Ba3Sr3Sb4As2 [P-62m, No. 189]; r2SCAN + spin-orbit coupling; valence spin splitting: 0.00 meV; conduction spin splitting: 0.00 meV